Calculated properties

Task: estimate the r²SCAN result for Sc6Ge2PTe3 (C2/m).
Answer: per-atom electron population of the occupied P(3p) states 4.2, occupied P 3p band centre relative to E_F -3.31 eV, per-atom electron population of the occupied Te(5s) states 1.7, occupied Te 5s band centre relative to E_F -12.20 eV, per-atom electron population of the occupied Te(5p) states 4.7 and occupied Te 5p band centre relative to E_F -3.81 eV

Q: What does r²SCAN give for Ce2FeO2S2 (C2/m)?
A: The per-atom electron population of the occupied Ce(5d) states is 1.3, the Ce 5d-band center vs. VBM (occupied states) is -4.73 eV, the per-atom electron population of the occupied Ce(4f) states is 1.2, the Ce 4f-band center vs. VBM (occupied states) is -0.48 eV, the per-atom electron population of the occupied Fe(3d) states is 6.3 and the Fe 3d-band center vs. VBM (occupied states) is -3.51 eV.

Task: estimate the r²SCAN result for Cu4Au11Zn9 (Cmmm).
Answer: per-atom electron population of the occupied Cu(3d) states 9.8, occupied Cu 3d band centre relative to E_F -2.63 eV, per-atom electron population of the occupied Au(5d) states 9.8, occupied Au 5d band centre relative to E_F -5.08 eV, per-atom electron population of the occupied Zn(3d) states 10 and occupied Zn 3d band centre relative to E_F -7.85 eV

Q: What does r²SCAN give for Sc3NiPt2Sn3 (P-62m)?
A: The per-atom electron population of the occupied Sn(5s) states is 1.4, the occupied Sn 5s band centre relative to E_F is -8.28 eV, the per-atom electron population of the occupied Sn(5p) states is 3.0 and the occupied Sn 5p band centre relative to E_F is -3.63 eV.

Q: What does r²SCAN give for Ca3Pd2Au4 (C2/m)?
A: The per-atom electron population of the occupied Pd(4d) states is 9.6, the occupied Pd 4d band centre relative to E_F is -2.38 eV, the per-atom electron population of the occupied Au(5d) states is 9.8 and the occupied Au 5d band centre relative to E_F is -4.64 eV.

Task: estimate the r²SCAN result for Y13Sc3 (Amm2).
Answer: per-atom electron population of the occupied Y(4d) states 2.1, occupied Y 4d band centre relative to E_F -0.99 eV, per-atom electron population of the occupied Sc(3d) states 1.7 and occupied Sc 3d band centre relative to E_F -0.81 eV

Task: estimate the r²SCAN result for Zr3RuRh2Ga3 (P-62m).
Answer: per-atom electron population of the occupied Zr(4d) states 2.9, occupied Zr 4d band centre relative to E_F -2.45 eV, per-atom electron population of the occupied Ru(4d) states 7.4, occupied Ru 4d band centre relative to E_F -2.32 eV, per-atom electron population of the occupied Rh(4d) states 8.3 and occupied Rh 4d band centre relative to E_F -3.00 eV

Q: What does r²SCAN+U+rVV10 give for TlMnScBr6 (P-31c)?
A: The per-atom electron population of the occupied Br(4p) states is 5.5 and the Br 4p-band center vs. VBM (occupied states) is -2.10 eV.

Q: What does r²SCAN give for Ag13Ga2 (P-1)?
A: The per-atom electron population of the occupied Ag(4d) states is 9.9, the occupied Ag 4d band centre relative to E_F is -4.92 eV, the per-atom electron population of the occupied Ga(4s) states is 1.5, the occupied Ga 4s band centre relative to E_F is -6.35 eV, the per-atom electron population of the occupied Ga(4p) states is 2.6 and the occupied Ga 4p band centre relative to E_F is -3.36 eV.

Q: What does r²SCAN+rVV10 give for C12H20Cl2PtS2 (P21/c)?
A: The per-atom electron population of the occupied Cl(3p) states is 5.5 and the Cl 3p-band center vs. VBM (occupied states) is -2.16 eV.

Task: estimate the r²SCAN result for PdGeF6 (P-31c).
Answer: per-atom electron population of the occupied Pd(4d) states 8.2, Pd 4d-band center vs. VBM (occupied states) -1.13 eV, per-atom electron population of the occupied Ge(4s) states 0.5, Ge 4s-band center vs. VBM (occupied states) -8.28 eV, per-atom electron population of the occupied Ge(4p) states 0.7 and Ge 4p-band center vs. VBM (occupied states) -5.48 eV

Task: estimate the r²SCAN result for SmOs2B2 (Fddd).
Answer: per-atom electron population of the occupied Sm(5d) states 2.0, occupied Sm 5d band centre relative to E_F -2.78 eV, per-atom electron population of the occupied Os(5d) states 6.9, occupied Os 5d band centre relative to E_F -2.94 eV, per-atom electron population of the occupied B(2p) states 2.5 and occupied B 2p band centre relative to E_F -3.69 eV

Q: What does r²SCAN give for Y12Fe6Bi (Im-3)?
A: The per-atom electron population of the occupied Y(4d) states is 2.1, the occupied Y 4d band centre relative to E_F is -1.48 eV, the per-atom electron population of the occupied Fe(3d) states is 6.8, the occupied Fe 3d band centre relative to E_F is -2.20 eV, the per-atom electron population of the occupied Bi(6s) states is 1.6 and the occupied Bi 6s band centre relative to E_F is -11.37 eV.

Q: What does r²SCAN give for La2AgZn (Fm-3m)?
A: The per-atom electron population of the occupied Zn(3d) states is 9.9 and the occupied Zn 3d band centre relative to E_F is -7.17 eV.

Task: estimate the r²SCAN result for NiRhCuSb (F-43m).
Answer: per-atom electron population of the occupied Ni(3d) states 9.0, occupied Ni 3d band centre relative to E_F -1.86 eV, per-atom electron population of the occupied Rh(4d) states 8.6, occupied Rh 4d band centre relative to E_F -2.95 eV, per-atom electron population of the occupied Cu(3d) states 9.8 and occupied Cu 3d band centre relative to E_F -2.97 eV

Q: What does r²SCAN give for Bi6CrO12 (R-3)?
A: The per-atom electron population of the occupied O(2p) states is 4.9 and the O 2p-band center vs. VBM (occupied states) is -2.86 eV.

Q: What does r²SCAN give for LiBS2O8 (Pc)?
A: The per-atom electron population of the occupied B(2p) states is 1.1, the B 2p-band center vs. VBM (occupied states) is -7.53 eV, the per-atom electron population of the occupied S(3p) states is 1.3, the S 3p-band center vs. VBM (occupied states) is -6.30 eV, the per-atom electron population of the occupied O(2p) states is 4.9 and the O 2p-band center vs. VBM (occupied states) is -2.88 eV.

Task: estimate the r²SCAN+rVV10 result for Pb2OICl (Cmme).
Answer: per-atom electron population of the occupied I(5p) states 5.4, I 5p-band center vs. VBM (occupied states) -0.97 eV, per-atom electron population of the occupied Cl(3p) states 5.4 and Cl 3p-band center vs. VBM (occupied states) -2.27 eV

Task: estimate the r²SCAN result for Rh3Cu5 (R-3m).
Answer: per-atom electron population of the occupied Rh(4d) states 8.4, occupied Rh 4d band centre relative to E_F -2.65 eV, per-atom electron population of the occupied Cu(3d) states 9.7 and occupied Cu 3d band centre relative to E_F -2.74 eV

Task: estimate the r²SCAN result for Co5Al2GeB2 (P4/mbm).
Answer: per-atom electron population of the occupied Ge(4p) states 3.0, occupied Ge 4p band centre relative to E_F -5.01 eV, per-atom electron population of the occupied B(2p) states 2.7 and occupied B 2p band centre relative to E_F -5.13 eV

Task: estimate the r²SCAN+rVV10 result for Ba5SiBi2 (Pnma).
Answer: per-atom electron population of the occupied Ba(5p) states 6.0, Ba 5p-band center vs. VBM (occupied states) -13.68 eV, per-atom electron population of the occupied Si(3p) states 4.3, Si 3p-band center vs. VBM (occupied states) -0.51 eV, per-atom electron population of the occupied Bi(6s) states 1.8 and Bi 6s-band center vs. VBM (occupied states) -9.57 eV

Task: estimate the r²SCAN result for Pd6Au5Al (Cmmm).
Answer: per-atom electron population of the occupied Pd(4d) states 9.4, occupied Pd 4d band centre relative to E_F -2.38 eV, per-atom electron population of the occupied Au(5d) states 9.7, occupied Au 5d band centre relative to E_F -3.94 eV, per-atom electron population of the occupied Al(3p) states 2.0 and occupied Al 3p band centre relative to E_F -4.04 eV

Task: estimate the r²SCAN result for NaInAs2O7 (C2/c).
Answer: per-atom electron population of the occupied In(5s) states 0.5, In 5s-band center vs. VBM (occupied states) -5.36 eV, per-atom electron population of the occupied In(5p) states 0.7, In 5p-band center vs. VBM (occupied states) -3.67 eV, per-atom electron population of the occupied As(4s) states 0.5 and As 4s-band center vs. VBM (occupied states) -8.33 eV

Task: estimate the r²SCAN result for RhAuSn4 (P4/mmm).
Answer: per-atom electron population of the occupied Rh(4d) states 8.5, occupied Rh 4d band centre relative to E_F -2.77 eV, per-atom electron population of the occupied Au(5d) states 9.6, occupied Au 5d band centre relative to E_F -5.61 eV, per-atom electron population of the occupied Sn(5s) states 1.5 and occupied Sn 5s band centre relative to E_F -7.51 eV

Task: estimate the r²SCAN result for Li4ZnN3H3 (Imm2).
Answer: per-atom electron population of the occupied Zn(3d) states 10, Zn 3d-band center vs. VBM (occupied states) -5.64 eV, per-atom electron population of the occupied N(2p) states 4.8, N 2p-band center vs. VBM (occupied states) -2.68 eV, per-atom electron population of the occupied H(1s) states 0.3 and H 1s-band center vs. VBM (occupied states) -5.39 eV

Task: estimate the r²SCAN+U+rVV10 result for Mn(BF4)2 (C2/m).
Answer: per-atom electron population of the occupied Mn(3d) states 5.1, Mn 3d-band center vs. VBM (occupied states) -1.36 eV, per-atom electron population of the occupied B(2p) states 0.8, B 2p-band center vs. VBM (occupied states) -6.03 eV, per-atom electron population of the occupied F(2p) states 5.5 and F 2p-band center vs. VBM (occupied states) -3.78 eV

Task: estimate the r²SCAN+rVV10 result for C16H12F6N2O2Pd (P-1).
Answer: per-atom electron population of the occupied N(2p) states 3.5, N 2p-band center vs. VBM (occupied states) -5.40 eV, per-atom electron population of the occupied H(1s) states 0.7, H 1s-band center vs. VBM (occupied states) -5.84 eV, per-atom electron population of the occupied Pd(4d) states 8.6 and Pd 4d-band center vs. VBM (occupied states) -1.92 eV

Task: estimate the r²SCAN+U result for CoMnTeO6 (P42nm).
Answer: per-atom electron population of the occupied Co(3d) states 7.1, Co 3d-band center vs. VBM (occupied states) -2.46 eV, per-atom electron population of the occupied Mn(3d) states 4.8, Mn 3d-band center vs. VBM (occupied states) -4.62 eV, per-atom electron population of the occupied Te(5s) states 0.7 and Te 5s-band center vs. VBM (occupied states) -10.62 eV

Q: What does r²SCAN+rVV10 give for Ba3TaP4 (Pnma)?
A: The per-atom electron population of the occupied Ba(5p) states is 6.0, the occupied Ba 5p band centre relative to E_F is -13.63 eV, the per-atom electron population of the occupied Ta(5d) states is 4.0, the occupied Ta 5d band centre relative to E_F is -2.88 eV, the per-atom electron population of the occupied P(3p) states is 4.3 and the occupied P 3p band centre relative to E_F is -2.51 eV.

Task: estimate the r²SCAN+U+rVV10 result for Tl6VBr8 (Fm-3m).
Answer: per-atom electron population of the occupied Tl(6s) states 1.9, Tl 6s-band center vs. VBM (occupied states) -4.55 eV, per-atom electron population of the occupied Tl(6p) states 0.8, per-atom electron population of the occupied V(3d) states 3.6, V 3d-band center vs. VBM (occupied states) -0.94 eV and per-atom electron population of the occupied Br(4p) states 5.4

Q: What does r²SCAN+U give for MnSbO4 (Cm)?
A: The per-atom electron population of the occupied Mn(3d) states is 4.9, the occupied Mn 3d band centre relative to E_F is -4.11 eV, the per-atom electron population of the occupied Sb(5s) states is 0.7, the occupied Sb 5s band centre relative to E_F is -9.66 eV, the per-atom electron population of the occupied Sb(5p) states is 1.0 and the occupied Sb 5p band centre relative to E_F is -6.50 eV.

Task: estimate the r²SCAN result for ordered Hf0.25Zr0.75Al2 (P3m1).
Answer: per-atom electron population of the occupied Hf(5d) states 3.2, occupied Hf 5d band centre relative to E_F -1.87 eV, per-atom electron population of the occupied Zr(4d) states 3.2, occupied Zr 4d band centre relative to E_F -1.74 eV, per-atom electron population of the occupied Al(3p) states 2.3 and occupied Al 3p band centre relative to E_F -3.76 eV